CdZn$_2$SSe$_2$ (space group I-4m2, tetragonal) by DFT-PBEsol (remark: doubtful) → static dielectric constant 10.5
Pb$_6$S$_5$Se (110) (space group P2/m, monoclinic), 3.7 Å film by BLYP (remark: doubtful: it includes the strain energy of another functional's geometry) → surface energy 0.38 J/m2
iridium dioxide (space group P-3m1, trigonal) by DFT-PBEsol → magnetic moment 0.00 μB/atom
LaNb$_6$S$_8$ (space group P-3, trigonal) by r²SCAN+rVV10 → highest plasma frequency of any direction 4.32 eV, difference between the highest and the lowest plasma frequency 3.30 eV
Pb$_2$SSe (space group R-3m, rhombohedral), neutral $\mathrm{V_{Se}}$ center, 52-atom cell, from the pure elements by DFT-r2SCAN (remark: doubtful: it includes the strain energy of another functional's geometry) → formation energy 2.35 eV
SnGeSi4 (space group I-4m2), +1.5% biaxial strain in the (001) plane by DFT-PBEsol → lowest optical phonon at the zone centre (negative if imaginary) 78.05 cm⁻¹, mean lattice thermal conductivity at 300 K 29.88 W/(m K), lattice thermal conductivity across the c axis at 300 K 36.65 W/(m K), mean lattice thermal conductivity at 300 K with a single isotope of each element 33.53 W/(m K)
2H-tungsten telluride by r²SCAN+rVV10 → exfoliation energy 23.0 meV/Å²
lithium nitrate (space group R-3c, rhombohedral), +2.4% biaxial strain in the (0001) plane by DFT-PBEsol → lowest optical phonon at the zone centre (negative if imaginary) 122.0 cm⁻¹
LiIrO$_3$ (space group Pmma, orthorhombic) by DFT-r2SCAN → density 7.97 g/cm³, cohesive energy 4.69 eV/atom, states at Fermi level 0.29 per eV per atom
Sr$_2$ScOsO$_6$ double perovskite by DFT-r2SCAN → density 6.59 g/cm³, energy above competing phases -100 meV/atom, cohesive energy 6.07 eV/atom
CsAuCl$_2$ (space group I4/mcm, tetragonal) by r²SCAN+rVV10 → density 5.13 g/cm³, energy above competing phases 53 meV/atom, cohesive energy 3.16 eV/atom
Ac$_2$CoMnO$_6$ (space group Fm-3m, cubic), double counting: following, kelvin: 600 by PBEsol+DMFT at 600 K, paramagnetic → paramagnet's gap by DMFT 2.5 eV, paramagnet's largest lasting local moment along one axis by DMFT 3.0 μB, largest instantaneous local moment along one axis by DMFT 3.17 μB
Rb2K(TeO3)F (space group Cm) by DFT-r2SCAN → magnetic moment 0.00 μB/atom
LuCo$_2$B$_2$ (space group I4/mmm, tetragonal) by r²SCAN, from the optical spectrum → plasma energy of the free electrons 4.89 eV
ScRu$_2$Si$_2$ (space group P4/nmm, tetragonal) by DFT-r2SCAN → highest vibration at Γ, without the longitudinal shift 457 cm⁻¹, lowest optical vibration -133 cm⁻¹
CaReN$_3$ (space group C2/c, monoclinic) by r²SCAN, on the structure from r²SCAN, of the electrons alone, at long wavelengths → refractive index in r2SCAN 2.422, birefringence in r2SCAN 0.455
Al$_2$AsSb (space group R3m, rhombohedral) by DFT-PBEsol → electron effective mass 0.11 m_e
NbSiAs (space group P4/nmm, tetragonal) by DFT-PBEsol → resistivity times mean free path, ρλ (along c) 60.96 10⁻¹⁶ Ω m²
K$_3$Na$_3$Lu$_8$O$_{15}$ (space group C2/m, monoclinic) by r²SCANh → formation energy -3.15 eV/atom
Rb$_2$Cd$_3$SnBi$_4$ (space group P-4m2, tetragonal) by r²SCAN+rVV10 → formation energy -0.24 eV/atom
CrRhTeO$_6$ (space group P4$_2$nm, tetragonal) by r²SCAN+U → density 6.54 g/cm³, energy above competing phases -1 meV/atom
Ba2CaCu2AuO7 (space group Pmmm) by r²SCAN+rVV10 → formation energy -1.79 eV/atom
Ba$_2$SrTi$_3$O$_9$ (space group P6$_3$/mmc, hexagonal) by DFT-r2SCAN → density 5.56 g/cm³, cohesive energy 6.43 eV/atom
fluorite-type barium fluoride, at 8 GPa by GW (G₀W₀@LDA) → computed band gap 10.37 eV [experimental value: BaF2 (Fm-3m) at ambient pressure: band gap = 10.6 eV]